Task: estimate the PET-OMat-S (machine-learned potential) result for InAl3NSb3 (R3m).
Answer: frequency of the lowest Γ-point optical mode (negative values denote imaginary frequencies) 62.83 cm-1

Q: What does hybrid DFT (HSE06) give for Mn2CoGa (F-43m) ((001) in-plane biaxial strain of +1.2%)?
A: The frequency of the lowest Γ-point optical mode (negative values denote imaginary frequencies) is 140.9 cm-1.

Q: What does r2SCAN+rVV10 give for Cs3InO3 (C2/m)?
A: The E_hull is 8 meV/atom, the cohesive energy Ec is 3.52 eV per atom and the ρ_calc is 5.42 g/cm3.

Q: What does DFT (r2SCAN) give for Li4Si2H (Cmmm)?
A: The unscreened plasma energy of the conduction electrons is 3.79 eV, the lowest of the three principal unscreened plasma energies is 1.91 eV, the position of the lowest plasmon resonance is 1.70 eV, the interband transition threshold is 0.64 eV, the width of the transparency window above the plasmon is 0.00 eV and the total solar absorptance of an opaque surface is 60 %.

Task: estimate the r2SCAN+U result for Ca7LaCr7SiO32 (I222) (remark: the magnetic order is undecided).
Answer: net magnetization 0.02 μB/atom

Q: What does DFT (r2SCAN) give for La2RhZn4Ga3 (P-4m2)?
A: The CIELAB lightness is 80, the a* value is 1, the CIELAB b* is 5 and the chroma C* is 5.

Task: estimate the r2SCAN+U result for CoTiV4O12 (C2).
Answer: density of states effective mass for electrons 2.6 m_0, NC (300 K) 1e+20 per cm³, gap to the next-higher conduction band in the same spin channel 0.07 eV, absolute energy difference between the majority- and minority-spin conduction band edges 0.36 eV, effective mass of holes 9.5 m_0 and DOS effective mass m*_DOS (holes) 7.3 m_0

Q: What does r2SCAN shifted to the HSE06 gap give for Rb4P2S6·6H2O (P21/c)?
A: The 589 nm refractive index along an indicatrix axis inclined at 56° to a is 1.81, the refractive index n for 589 nm light polarised at 32° to the c axis is 1.87 and the n (E ∥ b, λ = 589 nm) is 1.87.

Q: What does DFT (r2SCAN) give for CoNi14Pd (Amm2)?
A: The D(EF) is 1.16 per eV per atom.

Q: What does DFT (r2SCAN) give for Sr2NiZn6 (P-3m1)?
A: The imaginary part of the interband dielectric function at 0.5 eV is 106, the imaginary part of the interband dielectric function at 0.75 eV is 61, the imaginary part of the interband dielectric function at 1 eV is 41, the imaginary part of the interband dielectric function at 1.25 eV is 30, the imaginary part of the interband dielectric function at 1.5 eV is 24 and the imaginary part of the interband dielectric function at 2 eV is 15.

Q: What does DFT (r2SCAN) give for RbNa2BO3 (Pmmn)?
A: The cV(298 K) is 0.689 kJ/(kg K).

Q: What does hybrid DFT (HSE06) give for K2YNb5O15 (Cmmm)?
A: The high-frequency dielectric constant ε∞ is 4.93, the refr. index is 2.22, the birefringence magnitude is 0.133, the electronic zero-frequency reflectivity R(0) is 0.144 and the αel is 41.8 Å³ per formula unit.